Computed values

We ran r²SCAN+rVV10 on AuBa₂P in R3̄m, rhombohedral and found that its electron effective mass is 0.35 mₑ. We ran r²SCAN+rVV10 on Sn₂SeS in R3m, rhombohedral and found that its E_f is -0.39 eV atom⁻¹. When the Mössbauer signal from 193Ir nuclei in Ag₂IrMg₂ in I4/mmm, tetragonal is calculated with DFT (r2SCAN), the δIS (Ir, rel. to Ir metal) is -0.33 mm/s. We ran DFT (r2SCAN) on Ag₂Sr₃Si₄ in C2/m, monoclinic and found that its L* is 68, its color coordinate a* is 5, its CIELAB b* is -3 and its chroma in the CIE L*a*b* colour space is 6. We ran r²SCAN+rVV10 with HSE06 band edges on substitutional fluorine on the selenium site in HgCu₂GeTe₂Se₂ in C2, monoclinic and found that its trap level Et − Ev (+1/-1) is 0.28 eV and its trap depth Ec − Et (+1/-1) is 0.14 eV. When MgMnGa2 in P4/mmm is calculated with DFT (r2SCAN), the hyperbolic window width is 0.00 eV and the interband ε2 averaged over 800–2500 nm is 43. When Ga₂Pt₉Hf in P4/mmm, tetragonal is calculated with DFT (r2SCAN), the bare intraband plasma frequency ħω_p is 3.52 eV, the minimum unscreened plasma energy over polarizations is 3.39 eV, the ħω of the lowest plasmon is 21.42 eV, the opaque-surface solar absorptance α_sol is 43 %, the VLT (10 nm film) is 11 % and the hyperbolic window width is 0.00 eV. When Zn₂₃Zr₆Mg in Fm3̄m, cubic is calculated with DFT (r2SCAN), the minimum Zn–Zn interatomic distance is 2.54 Å, the dNN(Zr–Zn) is 2.76 Å and the dNN(Mg–Zn) is 2.82 Å. When RuTa₅ in C2/m, monoclinic (-3% uniaxial strain along [010]) is calculated with DFT (r2SCAN), the minimum optical phonon frequency ω_min at the Γ point (imaginary modes negative) is 120.3 1/cm. We ran r²SCAN with HSE06 band edges on substitutional sulfur on the nitrogen site in K-phase YSiO₂N in C2/c, monoclinic (site 8f at 0.1 0.34 0.12, in the growth that favours it most) (remark: further charges may be stable; By its imaginary polar vibration the perfect crystal would distort at 0 K, and these numbers are for the undistorted form) and found that its formation energy with the Fermi level at midgap is 2.81 eV. We ran DFT (r2SCAN) on yttrium orthoaluminate (YAlO₃) in Pmc2₁, orthorhombic and found that its electron effective mass is 1.00 mₑ. When Mn4Cu2Ga2N in P4/mmm is calculated with DFT (r2SCAN), the mean Mn Bader volume is 11.6 Å^3, the mean Cu Bader volume is 13.3 Å^3, the mean Ga Bader volume is 16.2 Å^3 and the mean N Bader volume is 9.7 Å^3. When the (313̄) face of Ga₄Au₂Sc₃ in C2/m, monoclinic (Ga4Au2Sc3 termination above Ga4Au2Sc3) is calculated with DFT (r2SCAN), the surface relaxation Δz of the outer Sc atoms (relative to the slab center, outward positive) is -0.12 Å and the surface relaxation Δz of the outer Au atoms (relative to the slab center, outward positive) is -0.05 Å. When In₂CaTe₄ in I422, tetragonal (-3% biaxial strain in the (001) plane) is calculated with hybrid DFT (HSE06), the unit-cell edge length a is 7.986 Å, the c lattice constant is 7.159 Å, the density is 5.674 g/cm^3, the nearest-neighbor distance averaged over all atoms is 2.889 Å, the shortest In–neighbor distance in the first coordination shell is 2.803 Å and the longest In bond length in the first coordination shell is 2.803 Å. When substitutional platinum on the molybdenum site (site 1 of 2) in molybdenum mononitride (MoN) in P31c, trigonal (1 in 24) is calculated with hybrid DFT (HSE06) (remark: doubtful: a reported test of magnetic order or of stability may not show what is said of it), the substitution energy E_sub is 4.54 eV. We ran r²SCAN shifted to the HSE06 gap on BaZnF4 in I4/mcm and found that its static refractive index n(0) is 1.49, its high-frequency relative permittivity is 2.21, its RI at 589 nm is 1.50, its long-wavelength refractive-index anisotropy is 0.005, its refractive-index anisotropy at 589 nm is 0.005 and its Abbe no. is 86. Experimentally, BaZnF4 (Cmc21) has a refractive index of 1.524 (at 530 nm, greatest principal value). When LaNi3Ir2 in Cmmm is calculated with DFT (r2SCAN), the La 5d partial density of states at the Fermi level per eV per La atom is 0.18, the La 4f partial density of states at the Fermi level per eV per La atom is 0.068, the Ni 3d partial density of states at the Fermi level per eV per Ni atom is 0.79 and the Ir 5d partial density of states at the Fermi level per eV per Ir atom is 0.92. When AgMg₃La in Pnma, orthorhombic is calculated with DFT (r2SCAN), the magnetization M is 0.00 μB per atom. We ran DFT (r2SCAN) on Al₁₂Pt₆Ca in R3̄m, rhombohedral and found that its bare intraband plasma frequency ħω_p is 1.86 eV, its minimum unscreened plasma energy over polarizations is 1.76 eV, its ħω of the lowest plasmon is 17.44 eV, its opaque-surface solar absorptance α_sol is 46 %, its VLT (10 nm film) is 17 % and its hyperbolic window width is 0.00 eV. We ran r²SCAN+rVV10 on In₃MgK₃Cl₈ in R3̄m, rhombohedral and found that its me* in the ab plane is 2.3 mₑ and its electron effective mass along the c axis is 1.2 mₑ. We ran r²SCAN+rVV10 on BiGaIn in P2₁/m, monoclinic and found that its DOS at the Fermi level (SOC included) is 0.42 per eV per atom. When the (101) face of SnRu₅Ti₄ in P4/mmm, tetragonal (9.0 Å film) is calculated with vdW-DF-cx (remark: doubtful: it includes the strain energy of another functional's geometry), the specific surface energy is 3.08 J/m^2. When VDy₂O₅ in P2₁/c, monoclinic is calculated with r²SCAN+U, the elastic stiffness constant C44 is 59.8 GPa, the elastic stiffness constant C55 is 29.3 GPa, the elastic stiffness constant C66 is 76.1 GPa, the elastic stiffness constant C15 is 29.0 GPa, the elastic stiffness constant C25 is 6.4 GPa and the elastic stiffness constant C35 is -4.1 GPa. We ran r²SCAN+rVV10 on C₁₂H₈CuN₄O₂ in P2₁, monoclinic and found that its hull distance is 289 meV/atom, its energy of cohesion is 5.24 eV atom⁻¹ and its density is 1.77 g/cm^3.